Simulation summary

| Crystal | Functional | Valence band offset (Mg3Sb2 relative to HfSe2) [eV] | Conduction band offset (Mg3Sb2 relative to HfSe2) [eV] |
|---|---|---|---|
| P-3m1 Mg3Sb2(0001) on P-3m1 HfSe2(0001) | r2SCAN+rVV10 with HSE06 band edges | 1.01 | 0.53 |